Compound, Symmetry, Functional, Result
FeNi₃, Fm-3m, WC, unit cell volume 172.6 Å³; number of formula units Z 4
TlPbOF, Pmn21, r2SCAN+rVV10, unit cell volume 169.6 Å³; number of formula units Z 2; volume per atom 21.20 Å³
Pb₂SnTiO₆, P4/mmm, SevenNet-0 (machine-learned potential), unit cell volume (Z = 1) 133.1 Å³
Cm(HF)(BF₄)₂F, P2₁/m, DFT-r2SCAN, unit cell volume (28 atoms) 336.0 Å³; volume per atom 12.00 Å³
geikielite (MgTiO3), R-3, "PET-OMATPES (a learned potential that was trained on r2SCAN), at its own relaxed structure and not DFT's", "unit cell volume (hexagonal axes, 30 atoms) 307.2 Å³; volume per atom 10.24 Å³"
RbMgInBr₆, P312, r2SCAN+D3(BJ)-ATM, unit cell volume (9 atoms) 313.4 Å³
GeSi3, R-3, GFN1-xTB (tight binding), "unit cell volume (hexagonal axes, 24 atoms) 494.7 Å³"
Mg₂LaNi₉, R-3m, PET-OMat-S (machine-learned potential), unit cell volume (hexagonal axes) 491.2 Å³; number of formula units Z 3; volume per atom 13.64 Å³
NiO₂, Pnnm, r2SCAN+U, unit cell volume 53.16 Å³; number of atoms in the cell 6
Mg₃Pt₂AuGa₃, P-62m, DFT-HSE06, unit cell volume 157.1 Å³; number of atoms in the cell 9
BaIr2F12, P-1, r2SCAN+rVV10, unit cell volume 203.8 Å³; number of formula units Z 1; volume per atom 13.59 Å³
wurtzite GaSb, P6₃mc, DFT-PBEsol, unit cell volume 114.1 Å³; number of formula units Z 2
gamma-MoC, -, PET-OMat-S (machine-learned potential), unit cell volume (Z = 1) 20.79 Å³
TaRu₂CrN₄, R3m, DFT-r2SCAN, unit cell volume (hexagonal axes) 242.7 Å³; number of atoms in the cell 24
Ca₂ZnO₃, Cc, DFT-r2SCAN, unit cell volume (24 atoms) 368.0 Å³
Sn₂Ge₇Si, Imm2, DFT-PBEsol, unit cell volume 494.2 Å³; number of formula units Z 2
TiV2Sb, P42/mmc, r2SCAN+D3(BJ), unit cell volume 122.4 Å³; number of atoms in the cell 8
Pd3Bi, I4/mmm, DFT-r2SCAN, unit cell volume 138.4 Å³; number of atoms in the cell 8
MgRuRhH₅, P4mm, DFT-r2SCAN, unit cell volume (Z = 1) 69.04 Å³; volume per atom 8.630 Å³
spinel HgAl₂S₄, -, SevenNet-0+D3(BJ) (machine-learned potential), unit cell volume (56 atoms) 1088 Å³
BaSrMg2In6, C222, PET-OMat-S (machine-learned potential), unit cell volume 592.7 Å³; number of formula units Z 2; volume per atom 29.63 Å³
Fe3Pt2Mn, P4/mmm, DFT-PBEsol, unit cell volume 78.15 Å³; number of atoms in the cell 6
ordered Hf₀.₂₅Ti₀.₇₅O₂, Cm, PET-OMat-S+D3(BJ) (machine-learned potential), unit cell volume (24 atoms) 291.3 Å³
HfNbMo2, Fm-3m, SCAN, unit cell volume (Z = 4) 273.5 Å³
HfWTi₂O₈, Pmmm, SevenNet-l3i5 (machine-learned potential), unit cell volume (Z = 1) 140.2 Å³; volume per atom 11.69 Å³
KTl₂RhBr₆, P2₁/c, r2SCAN+rVV10, unit cell volume (20 atoms) 618.0 Å³
Ag2PtF6, P42/mnm, DFT-r2SCAN, unit cell volume (18 atoms) 281.5 Å³
ZrPt2S2Se4, Cm, DFT (LDA), unit cell volume (18 atoms) 366.8 Å³
ZnGeN2, P3m1, PET-MAD-S 1.6 (machine-learned potential), unit cell volume (4 atoms) 46.12 Å³; volume per atom 11.53 Å³
BaGe₃O₄, P-62c, DFT-PBEsol, unit cell volume 265.9 Å³; number of atoms in the cell 16
ThTe₂S, Cmcm, r2SCAN+rVV10, unit cell volume (Z = 4) 447.4 Å³; volume per atom 27.96 Å³
Ti₈Fe₆IrPt, I4/mmm, DFT-HSE06, unit cell volume 423.6 Å³; number of formula units Z 2